First-principles data

[HSE06@PBE] BaPbSSe (11-20) (R3m, No. 160), 9.0 Å film: calculated E_g^dir = 2.741 eV
[PET-MAD-S 1.6 (machine-learned potential)] Al2C2Ti3W (P3m1, No. 156): formation enthalpy = -0.7 eV/atom